Computed values

NiPt<sub>3</sub>Ta [C2/c] by r2SCAN -> conventional cell volume 294.4 Å³, number of atoms in the cell 20, volume per atom 14.72 Å³
Al<sub>5</sub>Ti<sub>4</sub>Rh [P4/mmm] by BEEF-vdW -> conventional cell volume (10 atoms) 157.6 Å³, volume per atom 15.76 Å³
MgMn2 [P63/mmc] by r2SCAN -> conventional cell volume 202.8 Å³, number of formula units Z 4
CmSe<sub>2</sub> [Fm-3m] by PBEsol -> conventional cell volume 308.4 Å³, number of atoms in the cell 12